| Formula | Space group | Case | Functional | Remark | Result | lab value |
|---|---|---|---|---|---|---|
| CdZnO2 | C222 | - | PBEsol | - | wavenumber of the lowest-lying optical phonon at the Brillouin zone centre (negative if imaginary) 71.36 cm-1 | - |
| Co8 Ga1 Nb2 Ni1 | P3m1, No. 156 | - | SevenNet-0 (machine-learned potential) | - | wavenumber of the lowest-lying optical phonon at the Brillouin zone centre (negative if imaginary) -47.46 cm-1 | - |
| Al5 Ga1 N6 | P3m1, No. 156 | ε_[0001] = -1%, uniaxial | r²SCAN | - | wavenumber of the lowest-lying optical phonon at the Brillouin zone centre (negative if imaginary) 97.90 cm-1; κl,avg (300 K) 144.4 W/m-K; lattice contribution to the thermal conductivity normal to the c axis at 300 K 183.9 W/m-K; direction-averaged lattice contribution to the thermal conductivity at 300 K with every element isotopically pure 149.4 W/m-K | - |
| MnIn | P6/mmm | +2% uniaxial strain along [11-20] | r²SCAN | - | wavenumber of the lowest-lying optical phonon at the Brillouin zone centre (negative if imaginary) 55.81 cm-1 | - |
| MgCaO2 | R-3m | - | LDA+U | - | wavenumber of the lowest-lying optical phonon at the Brillouin zone centre (negative if imaginary) 220.6 cm-1; direction-averaged optical dielectric constant 3.633; directionally averaged long-wavelength refractive index 1.906; birefringence n∥ − n⊥ relative to the optic axis -0.004 | - |
| Mg4 S5 Zn1 | R3m, No. 160 | - | r²SCAN | - | wavenumber of the lowest-lying optical phonon at the Brillouin zone centre (negative if imaginary) 47.41 cm-1; direction-averaged optical dielectric constant 4.068; directionally averaged long-wavelength refractive index 2.017; birefringence n∥ − n⊥ relative to the optic axis -0.024 | - |
| B1 Cu1 Hg2 S4 | I-4, No. 82 | - | vdW-DF3-opt1 | - | wavenumber of the lowest-lying optical phonon at the Brillouin zone centre (negative if imaginary) 30.43 cm-1 | - |
| TiO | P-62m | -2.4% biaxial strain in the (10-10) plane | r²SCAN | - | wavenumber of the lowest-lying optical phonon at the Brillouin zone centre (negative if imaginary) 261.5 cm-1 | - |
| Au1 Cu1 Sn1 | R-3m, No. 166 | - | PET-MAD-S 1.6 (machine-learned potential) | - | wavenumber of the lowest-lying optical phonon at the Brillouin zone centre (negative if imaginary) 32.88 cm-1 | - |
| Cu1 Pb1 Se3 Sn1 | P21/m, No. 11 | - | PET-OMat-S (machine-learned potential) | - | wavenumber of the lowest-lying optical phonon at the Brillouin zone centre (negative if imaginary) 28.07 cm-1 | - |
| Nb1 V1 W1 | P-3m1, No. 164 | strained +1.8% in shear between [0001] and [1-100] | HISS | doubtful: it relaxed to a cell whose proportions differ from the given one's by over 8% | wavenumber of the lowest-lying optical phonon at the Brillouin zone centre (negative if imaginary) 126.3 cm-1 | - |
| B2 N1 Ni2 Sr1 | I4/mmm, No. 139 | - | HSE06 | - | wavenumber of the lowest-lying optical phonon at the Brillouin zone centre (negative if imaginary) 160.0 cm-1 | - |
| Br1 Cl2 Rb1 | R-3m, No. 166 | - | PET-MAD-S 1.6 (machine-learned potential) | - | wavenumber of the lowest-lying optical phonon at the Brillouin zone centre (negative if imaginary) 58.37 cm-1 | - |
| C1 Ca2 Cu1 Ir1 | P4/mmm, No. 123 | - | PBEsol | - | wavenumber of the lowest-lying optical phonon at the Brillouin zone centre (negative if imaginary) -26.80 cm-1 | - |
| YNbO4 | P2/c | at 2.5 GPa | PBEsol | - | wavenumber of the lowest-lying optical phonon at the Brillouin zone centre (negative if imaginary) 146.7 cm-1; direction-averaged optical dielectric constant 5.008; directionally averaged long-wavelength refractive index 2.238 | - |
| S1 Se2 Sn5 Te2 | R3m, No. 160 | lattice parameters set to Ge5SSe2Te2 values | PET-OMAD-S (machine-learned potential) | - | wavenumber of the lowest-lying optical phonon at the Brillouin zone centre (negative if imaginary) 56.20 cm-1 | - |
| Mn2B (dimanganese boride) | I4/mcm, No. 140 | - | PBEsol | - | wavenumber of the lowest-lying optical phonon at the Brillouin zone centre (negative if imaginary) 243.1 cm-1 | - |
| Br2 Ca1 Cl1 Sb1 Sr2 | P4/mmm, No. 123 | - | PBEsol | - | wavenumber of the lowest-lying optical phonon at the Brillouin zone centre (negative if imaginary) 33.78 cm-1 | - |
| Cl6 Li2 Ti1 | R-3, No. 148 | - | SevenNet-l3i5+D3(BJ) (machine-learned potential) | - | wavenumber of the lowest-lying optical phonon at the Brillouin zone centre (negative if imaginary) 97.97 cm-1 | - |
| ilmenite-type LiNbO3 | R-3 | +1% biaxial strain in the (0001) plane, other dimensions held | r²SCAN | - | wavenumber of the lowest-lying optical phonon at the Brillouin zone centre (negative if imaginary) 171.0 cm-1; direction-averaged optical dielectric constant 4.135; directionally averaged long-wavelength refractive index 2.034; birefringence n∥ − n⊥ relative to the optic axis -0.393 | unstrained LiNbO3 (R3c): electronic permittivity 4.5 (single crystal, at 1060 nm, square of refractive index at 1.06 um), refractive index 2.2 (at 1060 nm, 298 K), size of the birefringence 0.09 (single crystal, at 589 nm) |
| Ta5 W1 | P4/mmm, No. 123 | - | PBEsol | - | wavenumber of the lowest-lying optical phonon at the Brillouin zone centre (negative if imaginary) 55.59 cm-1 | - |
| Au1 Ir1 O2 | P63/mmc, No. 194 | - | MACE-MPA-0 (machine-learned potential) | - | wavenumber of the lowest-lying optical phonon at the Brillouin zone centre (negative if imaginary) 37.35 cm-1 | - |
| Al1 Mo4 Nb1 | P-3m1, No. 164 | - | PET-OMat-S (machine-learned potential) | - | wavenumber of the lowest-lying optical phonon at the Brillouin zone centre (negative if imaginary) 142.9 cm-1 | - |
| Bi4 S3 Sb2 | P-3m1, No. 164 | (0001)-plane biaxial strain: +0.75% | HSE06+D3 | - | wavenumber of the lowest-lying optical phonon at the Brillouin zone centre (negative if imaginary) -64.86 cm-1 | - |